Calculated properties

Bi2Pd6Te [Immm]; DFT-r2SCAN; absorption of a small sphere in water (400 to 700 nm): 17 μm²/μm³; absorption of a small sphere in water (700 to 1350 nm): 7.2 μm²/μm³
CaGd4O7 [P-1]; DFT-r2SCAN; bulk modulus: 132 GPa